According to r²SCAN, Gd₅Rh₁₁ (P3m1) has a unit cell volume (Z = 3) of 846.7 Å³ and a volume per atom of 17.64 Å³.

At the SevenNet-0 (machine-learned potential) level, Zn3InGaSe6 (R3) shows a conventional cell volume (hexagonal axes) of 848.8 Å³ and a number of atoms in the cell of 33.